Computed values

Within GGA-PBEsol, MnPbSb2O8 [Cmmm] (remark: another spin order may be lower) is found to have a total spin moment per formula unit of 3.48 μB. cesium potassium tin oxide (CsKSn2O3) [R-3m] was studied in r2SCAN+rVV10, where its total spin moment per formula unit equals 0.00 μB.